DFT results

BEEF-vdW against the same mixture relaxed again predicts that HoB3 (Pmc21) (compare: mixture) has a BEEF-vdW energy relative to the mixture of competing phases of 46 meV atom⁻¹. BEEF-vdW against the same mixture relaxed again gives Ta3N4 (P21/m) (compare: mixture) a BEEF-vdW energy relative to the mixture of competing phases of -6 meV atom⁻¹.